Simulation summary

* Ca6HfO8 (No. 225), Ca-on-Hf antisite defect: r²SCAN with HSE06 band edges (remark: further charges may be stable) unpaired electrons (charge -1) 1, unpaired electrons (charge -2) 0.00
* Sc3Zn5 (No. 139): r2SCAN meta-GGA mean Bader basin volume (Sc) 11.9 Å³, mean Bader basin volume (Zn) 20.1 Å³
* MoMnIrGe (F-43m): rSCAN (remark: doubtful) formation energy -0.27 eV per atom
* In4Se3 (Pnnm): HSE06 hybrid DFT net magnetic moment 0.00 μB per atom
* Cs3F9Li2Pb (No. 164): r2SCAN meta-GGA calculated band gap 3.20 eV
* Mg2Ni7 (No. 12): r2SCAN meta-GGA mean Bader charge (Mg) 1.61 e, mean Bader charge (Ni) -0.46 e
* HfV3B8 (P6/mmm): LDA+SOC (remark: doubtful: it includes the strain energy of another functional's geometry) formation energy -0.85 eV per atom
* KLiMoO4·H2O (No. 61): r2SCAN meta-GGA hole mass (along b) 5.5 m_e, hole mass (along a) 19 m_e, hole mass (along c) 39 m_e
* Os2ScTa (No. 225): r2SCAN meta-GGA volume 16.1 Å³ per atom
* Sr2Ca3Au2 (C2/m): r2SCAN meta-GGA states at the Fermi level per eV per atom of its element (Sr 4d) 0.82, states at the Fermi level per eV per atom of its element (Ca 3d) 0.53, states at the Fermi level per eV per atom of its element (Au 5d) 0.036
* I3K7O2 (No. 65): r²SCAN+rVV10 mean Bader charge (K) 0.79 e, mean Bader charge (O) -1.52 e, mean Bader charge (I) -0.83 e
* SnSb2Te4 on In2Se3-oct: r²SCAN+rVV10 (remark: unreliable, as it has next to no gap) binding energy 14.33 meV/Å², spacing 3.525 Å, interface dipole -0.235 eV
* CuFe4V5 (No. 123): rVV10 formation energy -0.06 eV per atom
* FPtS4 (No. 2), valence-band holes: HSE06+SOC highest power factor over relaxation time (300 K) 9.2 ×10¹⁰ W/(m K² s), highest power factor over relaxation time (600 K) 19 ×10¹⁰ W/(m K² s), highest power factor over relaxation time (900 K) 25 ×10¹⁰ W/(m K² s)
* MgO10V4 (No. 25): r²SCAN+U mean electron effective mass 4.70 electron masses
* Cd2MnNbO6 (C2/m): r²SCAN+U energy above hull 37 meV/atom, density 6.65 g/cm³
* Li2TcGaH6 (Cm): r2SCAN meta-GGA energy above hull 38 meV/atom, cohesive energy 2.88 eV/atom, density 2.92 g/cm³
* dolomite-type B2MgO6Sn: r2SCAN meta-GGA depth of the self-trapped hole's level 1.93 eV, hole self-trapping energy 0.704 eV
* CaGe2IrZn (No. 119): r2SCAN meta-GGA absorption of a small sphere in water (400 to 700 nm) 18 μm²/μm³, absorption of a small sphere in water (700 to 1350 nm) 8.1 μm²/μm³
* AgCoO2 (No. 194), interstitial H, at the chemical potential limit most favorable to the defect: r²SCAN with HSE06 band edges (remark: further charges may be stable) formation energy with Fermi level at valence band top (charge +1) 0.37 eV, formation energy with Fermi level at valence band top (charge 0) 2.44 eV
* Li3Tl (Fm-3m), at 4.5 GPa: rVV10 (remark: without LO-TO splitting) highest zone-center phonon frequency 387 cm⁻¹
* Zr2Mo2C3 (R-3m): r2SCAN meta-GGA shear modulus 122 GPa, Young's modulus 314 GPa
* Nb3Sc2Si4 (No. 14): r2SCAN meta-GGA volume 16.8 Å³ per atom
* BaCo3O14P4 (No. 14): r²SCAN+U electrons per atom (filled shells, O 2p) 5.1, band centre from the valence band top (filled shells, O 2p) -3.66 eV